formula; space group; functional; result; experimental value
ε-silver vanadium oxide; -; HSE06 hybrid DFT; "calculated minimum direct band gap 2.50 eV; crystallographic density Dx 4.74 g/cc; decomposition energy (negative if stable) 25 meV atom⁻¹"; -
tungsten trioxide (WO3); Pbcm, no. 57; GW (G0W0@r2SCAN); "calculated minimum direct band gap 3.01 eV; quasi-particle pole strength at the valence band top 0.73; quasiparticle weight at the conduction band minimum 0.79; calculated energy gap including spin-orbit interaction 2.92 eV; calculated spin-orbit-corrected direct band-gap energy 2.95 eV"; WO3 (P21/c): smallest direct gap 3.5 eV (direct optical gap, photoelectrochemical), band gap 2.7 eV (n-type)